Simulation summary

According to r²SCAN, rhombohedral Pb3Li13 in R-3m has a magnetic moment of 0.00 μB per atom. At the r2SCAN+D4 level, tetragonal YAsTe4 in P4mm shows a magnetic moment of 0.00 μB per atom. At the r²SCAN level, orthorhombic ReCu3Nd4O12 in Pmmn (remark: 4f moments left out; the magnetic order is undecided) shows a magnetic moment of 0.10 μB per atom. At the r²SCAN level, orthorhombic Al2Ni3Ge in Cmcm shows a magnetic moment of 0.00 μB per atom.